Simulation summary

* Ta-Pd compound TaPd₂ [#71]: DFT-LDA (remark: without LO-TO splitting) highest-frequency Γ mode without LO–TO splitting 219 cm⁻¹